Crystal  Space group  Case  Method  Remark  Result
rhombohedral Na3La3PaS8  No. 166  -  r2SCAN+rVV10  -  mean Bader effective charge Q_B of Na 0.87 e; mean Bader effective charge Q_B of La 1.92 e; mean Bader effective charge Q_B of Pa 2.23 e; mean Bader effective charge Q_B of S -1.32 e
cubic Laves phase LuAl2  No. 227  -  PET-OMATPES (a learned potential that was trained on r2SCAN), at its own relaxed structure and not DFT's  -  volume per atom 19.1 A^3/atom
tetragonal Pd5Au2Sn  No. 139  -  DFT (r2SCAN)  -  worst-axis ρ_0λ 31.9 ×10⁻¹⁶ Ω m²
Ge7Si9  Pm  -  DFT (r2SCAN)  -  minimum Si–Si interatomic distance 2.35 Å; shortest Ge–Si distance 2.38 Å
monoclinic ordered In0.8Ga0.2N  No. 4  (100) facet  DFT (r2SCAN)  -  surface energy σ 1.63 J m⁻²
hexagonal ScPdSb  No. 186  -  DFT (r2SCAN)  -  magnitude of e²qQ/h at the Pd site 26.1 MHz; highest pure quadrupole resonance frequency of palladium 7.84 MHz; principal component of the electric field gradient at the antimony site 6.42 ×10²¹ V/m²; electric field gradient asymmetry η at the antimony nucleus 0.00; magnitude of e²qQ/h at the Sb site 84.3 MHz; highest pure quadrupole resonance frequency of antimony 25.3 MHz
monoclinic SrMgB2O5  No. 14  -  r2SCAN shifted to the HSE06 gap  -  direct-transition absorption onset at α = 1 × 10⁴ cm⁻¹ 7.04 eV; calculated excess of the optical onset over the energy gap 0.42 eV; direct-transition absorption onset at α = 10 × 10⁴ cm⁻¹ 8.21 eV; direct absorption coefficient at 589 nm 0.00 per μm; η_max of an ideal 0.5 μm thick solar cell (direct transitions only) 0.0 %
cubic Hf3Ni8Zn5  No. 221  -  DFT (PBEsol)  -  calculated VBM–CBM gap 0.00 eV
cubic Pd6Cd2H  No. 225  -  DFT (r2SCAN)  -  ΔE_f -0.29 eV/atom
triclinic KMgH9C2O10  No. 2  -  DFT (r2SCAN)  -  elastic stiffness C11 57.8 GPa; elastic stiffness C12 31.3 GPa; elastic stiffness C13 25.5 GPa; elastic stiffness C22 90.1 GPa; elastic stiffness C23 39.0 GPa; elastic stiffness C33 53.2 GPa
cubic Nb16Co16AlGe12Si3  No. 217  -  DFT (r2SCAN)  -  bulk modulus B 195 GPa
In7AlPAs7  Pmm2  neutral In-on-As antisite (site 7 of 7), 32-atom cell  DFT (LDA)  doubtful  net μ_spin per cell 0.318 μB; largest local magnetic moment (spin contribution) 0.089 μB
tetragonal BaSrZn  No. 107  (103) facet, outermost layer half a layer of Sr, subsurface Ba  DFT (r2SCAN)  -  electron work function 2.53 eV
langasite-type Ca3Ga3Si2TaO14  -  -  HSE06+BSE  -  E_b (lowest direct exciton) 1.103 eV; E_opt (first bright exciton) 4.838 eV; refractive index at λ = 589 nm from the Bethe–Salpeter equation 1.892
Ti5Mo3  P4/mmm  (110) surface, 4.5 Å film  DFT (LDA)  -  electron work function 4.81 eV
tetragonal Y2IrPt3Ge4  No. 115  -  DFT (r2SCAN)  -  CIELAB lightness L* 75; a* 3; colour coordinate b* 8; C* 8
hexagonal NaHgIn  No. 187  -  DFT (r2SCAN)  -  reflectance trough wavelength 460 nm; reflectance at the dip 57 %
rhombohedral Ca2NBr  No. 166  600 K  DFT (r2SCAN)  -  third-order anharmonic force in classically sampled thermal configurations as a percent of the harmonic force 22; four-phonon scattering as a percentage of all scattering of heat-carrying phonons 15; coherence contribution to lattice thermal conductivity in percent 9
tetragonal LiScSb  No. 129  -  the relaxation of a second structure type (r2SCAN)  -  ΔE_g^DFT (initial phase → half-Heusler) 0.00 eV; volume change on transformation to the half-Heusler structure 16.6 %
orthorhombic ordered PbSe0.25Te0.75  No. 65  -  DFT (r2SCAN)  -  lowest Γ-point phonon frequency excluding acoustic modes (imaginary reported as negative) -28.28 1/cm
hexagonal Mg3ReH7  No. 194  -  DFT (r2SCAN)  has imaginary modes  high-frequency dielectric constant 4.54; RI 2.13; double refraction 0.070; sub-bandgap reflectance 0.130; electronic part of the polarisability (α_el) 13.7 Å³ per formula unit; frequency of the highest polar LO mode 1805 1/cm
La2Ag2O2SeS  P4mm  -  DFT (r2SCAN)  -  G-modulus 37.0 GPa; modulus of elasticity 95.7 GPa; Poisson's ratio ν 0.29; density 6.79 g/cm3; bulk modulus 74.4 GPa; universal anisotropy 0.37
monoclinic Ba4CoCuO6  No. 12  -  DFT (r2SCAN)  -  lattice parameter a 5.744 Å; cell length b 12.80 Å; lattice parameter c 5.752 Å; density 6.094 g/cm3; β (conventional cell) 98.23 deg
cubic Th3Bi4  No. 220  -  r2SCAN+rVV10  may be too low, without LO-TO splitting  highest phonon frequency ω_max 123 1/cm
monoclinic ZrCr5P3  No. 11  -  DFT (r2SCAN)  -  logarithmic volume derivative of the magnetic moment 2.72; bulk modulus 136 GPa
VMo2B2  Cmmm  -  DFT (r2SCAN)  -  minimum B–B interatomic distance 1.84 Å; shortest Mo–B distance 2.32 Å; shortest V–B distance 2.34 Å
monoclinic BaAg2SiSe2S2  No. 5  -  r2SCAN+rVV10  without LO-TO splitting  ω_max(Γ) 505 1/cm
monoclinic CaNbVO6  No. 8  +4.5% shear, axes [010] and [100]  DFT (r2SCAN)  -  photon energy at which the absorption coefficient reaches 10 μm⁻¹ 3.063 eV; index of refraction n for 589 nm light 2.410; extinction coefficient k at 589 nm 0.000; index of refraction n for 193 nm light 2.041
tetragonal CaLa2Ga2  No. 127  -  DFT (r2SCAN)  -  magnetic moment per atom 0.21 μB/atom
Bi2Se3(0001) on tetragonal HfO2(101)  -  -  r2SCAN+rVV10  -  separation work 0.311 J m⁻²; minimum atom–atom distance between film and substrate 3.07 Å; interface dipole -0.237 eV
tetragonal GeO2(100) with a LaCu2(10-10) overlayer  -  -  r2SCAN+rVV10 with HSE06 band edges  this method failed a lab check: a barrier's change between two metals on one substrate  electron Schottky barrier -0.59 eV; hole Schottky barrier 4.34 eV
orthorhombic CaCo2Si3  No. 63  -  DFT (r2SCAN)  -  principal component of the electric field gradient at the calcium site -1.50 ×10²¹ V/m²; electric field gradient asymmetry η at the calcium nucleus 0.57; magnitude of e²qQ/h at the Ca site 1.48 MHz; highest pure quadrupole resonance frequency of calcium 0.307 MHz; principal component of the electric field gradient at the cobalt site -2.74 ×10²¹ V/m²; electric field gradient asymmetry η at the cobalt nucleus 0.27